Computed values

Cr2HgBaO8 (#148)
functional: r²SCAN
closest Cr–O contact distance: 1.63 Å
closest Hg–O contact distance: 2.34 Å
closest Ba–O contact distance: 2.92 Å

HfCrBa2O6 (#139)
functional: r2SCAN+U
closest Cr–O contact distance: 1.92 Å
closest Hf–O contact distance: 2.08 Å
closest Ba–O contact distance: 2.84 Å

Ru2CaGe2B (#123)
functional: r²SCAN
closest Ru–B contact distance: 2.07 Å
minimum Ge–Ge interatomic distance: 2.49 Å
closest Ca–B contact distance: 2.75 Å

UCsOSe2 (#11)
functional: r2SCAN+rVV10
closest U–O contact distance: 1.83 Å
closest U–Se contact distance: 2.80 Å
closest Cs–O contact distance: 2.96 Å

CrPO5H (#2)
functional: r2SCAN+U
closest H–O contact distance: 0.98 Å
closest P–O contact distance: 1.52 Å
closest Cr–O contact distance: 1.86 Å

AuCu4Y (#216)
functional: r²SCAN
minimum Cu–Cu interatomic distance: 2.48 Å
closest Cu–Au contact distance: 2.93 Å
closest Y–Cu contact distance: 2.93 Å

Y8NTe4Se3 (#166)
functional: r2SCAN+rVV10
closest Y–N contact distance: 2.51 Å
closest Y–Se contact distance: 2.80 Å
closest Y–Te contact distance: 3.06 Å

Al4Ga4Mg (#139)
functional: r²SCAN
closest Ga–Al contact distance: 2.79 Å
closest Mg–Ga contact distance: 2.80 Å

Sn11La5 (#71)
functional: r²SCAN
minimum Sn–Sn interatomic distance: 2.93 Å
closest La–Sn contact distance: 3.20 Å

In3Ba (#63)
functional: r²SCAN
minimum In–In interatomic distance: 3.07 Å
closest Ba–In contact distance: 3.51 Å

Bi2AuBa4 (#166)
functional: r2SCAN+rVV10
closest Ba–Au contact distance: 3.48 Å
closest Ba–Bi contact distance: 3.53 Å

OsCr2TlO8 (#65)
functional: r2SCAN+U
closest Os–O contact distance: 1.88 Å
closest Cr–O contact distance: 1.93 Å
closest Tl–O contact distance: 2.08 Å